{"formula": "RbS3", "sg": "P-1", "xc": "r²SCAN+rVV10", "effective electron mass at 14° to the ab-plane normal [m0]": 0.61, "electron effective mass at 6° from [110] [m0]": 1.4, "electron effective mass at 13° from [1−10] [m0]": 5.3}
{"formula": "orthorhombic KCaI3", "sg": "Cmcm, orthorhombic", "xc": "r²SCAN+rVV10", "electron effective mass along [100] [m0]": 0.37, "electron effective mass along b [m0]": 0.85, "me* along c [m0]": 1.8}
{"formula": "trigonal KHgRuCl6", "sg": "P312, trigonal", "xc": "r²SCAN+rVV10", "effective mass of electrons in the (001) plane [m0]": 3.1, "me* along c [m0]": 16}
{"formula": "tetragonal CsSrHF2", "sg": "P4/mmm, tetragonal", "xc": "r²SCAN", "effective mass of electrons in the (001) plane [m0]": 0.50, "me* along c [m0]": 4.4}
{"formula": "monoclinic NaSrBeF5", "sg": "C2/c, monoclinic", "xc": "r²SCAN", "effective electron mass at 5° to the ab-plane normal [m0]": 0.55, "effective electron mass at 5° to the a direction [m0]": 0.58, "electron effective mass along b [m0]": 0.62}
{"formula": "rhombohedral CoZrF6", "xc": "r²SCAN+U", "effective mass of electrons in the (001) plane [m0]": 22}
{"formula": "monoclinic KCdCoCl5", "sg": "C2/c, monoclinic", "xc": "r²SCAN+U+rVV10", "me* along c [m0]": 4.8, "effective electron mass along a* [m0]": 12, "electron effective mass along b [m0]": 14}
{"formula": "monoclinic Ba3Ga2N4", "sg": "C2/c, monoclinic", "xc": "r²SCAN", "me* at 5° from the (100) plane normal [m0]": 0.69, "effective mass mn* for electrons 5° away from the c axis [m0]": 1.1, "electron effective mass along b [m0]": 1.8}
{"formula": "CdSb", "sg": "Pbca", "xc": "r²SCAN+rVV10", "me* along c [m0]": 0.15, "electron effective mass along b [m0]": 0.16, "electron effective mass along [100] [m0]": 0.18, "experiment": "electron mass = 0.15 m_e (density-of-states), electron mass = 0.15 m_e"}
{"formula": "LiAuBr2", "sg": "R-3m", "xc": "r²SCAN+rVV10", "effective mass of electrons in the (001) plane [m0]": 1.4, "me* along c [m0]": 0.18}
{"formula": "tetragonal ThNCl", "sg": "P4/nmm, tetragonal", "xc": "r²SCAN", "effective mass of electrons in the (001) plane [m0]": 0.63, "me* along c [m0]": 1.0}
{"formula": "rhombohedral CaZr(BO3)2", "sg": "R-3, rhombohedral", "xc": "r²SCAN", "effective mass of electrons in the (001) plane [m0]": 1.9, "me* along c [m0]": 3.4}
{"formula": "hexagonal TbZn3As3", "sg": "P6_3/mmc, hexagonal", "xc": "r²SCAN", "effective mass of electrons in the (001) plane [m0]": 0.35, "me* along c [m0]": 1.9}
{"formula": "triclinic C13H11NO4", "sg": "P-1, triclinic", "xc": "r²SCAN+rVV10", "effective electron mass at 2° to the a direction [m0]": 3.0, "electron effective mass m* along a direction tilted 21° from the reciprocal axis b* [m0]": 39}
{"formula": "orthorhombic RbVO3", "sg": "Pbcm, orthorhombic", "xc": "r²SCAN", "me* along c [m0]": 2.5, "electron effective mass along b [m0]": 21, "electron effective mass along [100] [m0]": 30}
{"formula": "orthorhombic Na5CaBr7", "sg": "Cmcm, orthorhombic", "xc": "r²SCAN+rVV10", "electron effective mass along [100] [m0]": 0.50, "electron effective mass along b [m0]": 1.6, "me* along c [m0]": 8.9}
{"formula": "tetragonal LaYV2O8", "sg": "I-4m2, tetragonal", "xc": "r²SCAN", "effective mass of electrons in the (001) plane [m0]": 1.4, "me* along c [m0]": 1.1}
{"formula": "monoclinic ordered K0.5Na0.5LaBr4", "sg": "P2/m, monoclinic", "xc": "r²SCAN+rVV10", "electron effective mass along b [m0]": 28}
{"formula": "orthorhombic CeYAl2O6", "sg": "Imm2, orthorhombic", "xc": "r²SCAN+U", "electron effective mass along b [m0]": 10, "me* along c [m0]": 13, "electron effective mass along [100] [m0]": 14}
{"formula": "tetragonal Cu4HfTe4", "sg": "I-42m, tetragonal", "xc": "r²SCAN+rVV10", "effective mass of electrons in the (001) plane [m0]": 0.94, "me* along c [m0]": 0.68}
{"formula": "RbHgFe2Br8", "sg": "P-1", "xc": "r²SCAN+U+rVV10", "effective electron mass at 20° to the a direction [m0]": 20}
{"formula": "orthorhombic K2PrI5", "sg": "Pnma, orthorhombic", "xc": "r²SCAN+rVV10", "electron effective mass along [100] [m0]": 1.5, "electron effective mass along b [m0]": 2.6, "me* along c [m0]": 4.0}
{"formula": "AgUBr5", "sg": "C2/c", "xc": "r²SCAN+rVV10", "electron effective mass along b [m0]": 40}
{"formula": "gamma-MgH2", "xc": "r²SCAN", "me* along c [m0]": 0.36, "electron effective mass along [100] [m0]": 0.56, "electron effective mass along b [m0]": 0.94}